{"formula": "TlPbSbBr6", "sg": "#149", "xc": "HSE06", "ΔH_f [eV/atom]": -0.89}
{"formula": "Ba2Y2Ge2O", "sg": "#139", "xc": "MACE-MPA-0+D3(BJ) (machine-learned potential)", "ΔH_f [eV/atom]": -1.48}
{"formula": "Mg5Ag3", "sg": "#65", "xc": "HSE06", "remark": "doubtful: it includes the strain energy of another functional's geometry", "ΔH_f [eV/atom]": -0.17}
{"formula": "LiSc2TaO6", "sg": "R3", "xc": "AM05", "remark": "doubtful: it includes the strain energy of another functional's geometry", "ΔH_f [eV/atom]": -3.07}
{"formula": "Na2TlNbBr8", "sg": "#2", "xc": "r²SCAN+rVV10", "ΔH_f [eV/atom]": -1.20}
{"formula": "NaFe(SeO3)2", "sg": "Pnma", "xc": "r²SCAN+U", "ΔH_f [eV/atom]": -1.35}
{"formula": "Y4InGa12", "sg": "#229", "xc": "r2SCAN", "ΔH_f [eV/atom]": -0.51}
{"formula": "ordered Ga0.625Al0.375N", "sg": "#160", "xc": "PBEsol", "ΔH_f [eV/atom]": -0.94}
{"formula": "V2FePt", "sg": "#123", "xc": "r2SCAN", "ΔH_f [eV/atom]": -0.29}
{"formula": "Zn2P", "sg": "#225", "xc": "PBEsol", "ΔH_f [eV/atom]": 0.10}
{"formula": "Nb2WAu2", "sg": "#139", "xc": "LAK", "ΔH_f [eV/atom]": -0.07}
{"formula": "C14H13N3", "sg": "#2", "xc": "r²SCAN+rVV10", "ΔH_f [eV/atom]": -0.01}